Calculations on KPbHgCl5 (C2/c, no. 15) with r2SCAN+rVV10 yield a first-neighbor distance r(Hg–Cl) of 2.49 Å, a first-neighbor distance r(Pb–Cl) of 2.79 Å and a first-neighbor distance r(K–Cl) of 3.06 Å. Calculations on CdPbF6 (R-3, no. 148) with PBEsol yield a cell volume per atom of 12 A^3/atom. Calculations on electrons in the conduction band of AgZnGaTe3 (Cm, no. 8) with r2SCAN+SOC (remark: The undoped crystal's own electrons and holes change the coefficient by 10 μV/K or more up to 10¹⁸ per cm³ at 600 K and up to 10¹⁹ at 900 K, and the second set's often at heavier doping and lower temperature too. Those values hang on the gap, and on giving electrons and holes the same relaxation time. r2SCAN usually makes a gap too narrow. HSE06 gives these bands a gap of 0.83 eV) yield a largest ratio of power factor to scattering time at 300 K of 5.4 ×10¹⁰ W/(m K² s), a largest ratio of power factor to scattering time at 600 K of 18 ×10¹⁰ W/(m K² s) and a largest ratio of power factor to scattering time at 900 K of 33 ×10¹⁰ W/(m K² s). With r2SCAN+U, we obtain for SrNpBr6 (R-3, no. 148) a magnitude of the Br quadrupole coupling constant of 104 MHz and a max. NQR freq. (Br) of 52.8 MHz.